| Compound | Space group | Method | Result |
|---|---|---|---|
| AgAlSnTe$_{2}$S$_{2}$ | C2 | GGA-PBEsol | volume of the conventional unit cell 386.7 Å³; number of formula units Z 2; volume per atom 27.62 Å³ |
| Ca$_{4}$S$_{3}$ | R$\bar{3}$m | rev-vdW-DF2 | volume of the conventional unit cell (hexagonal axes, 21 atoms) 534.7 Å³; volume per atom 25.46 Å³ |
| Na3Y3Se5S | Cm | GGA-PBEsol | volume of the conventional unit cell (Z = 2) 586.8 Å³; volume per atom 24.45 Å³ |
| MgIrAsO6 | P-31c | r²SCAN | cell volume 189.5 Å³; number of atoms in the cell 18 |
| Zr$_{4}$NiCu | P4/mcc | PET-OMat-S (machine-learned potential) | conventional cell volume (12 atoms) 225.6 Å³ |
| Cs$_{3}$Rb$_{5}$S$_{4}$ | Pm | GGA-PBEsol | conventional cell volume 433.9 Å³; number of formula units Z 1 |
| ordered In₀.₂₅Ga₀.₂₅Al₀.₅Sb | P-4m2 | vdW-DF3-opt2 | unit cell volume (8 atoms) 246.4 Å³; volume per atom 30.80 Å³ |
| Pt$_{3}$PdSi$_{2}$ | C222 | HSE12s | volume of the conventional unit cell (12 atoms) 182.7 Å³ |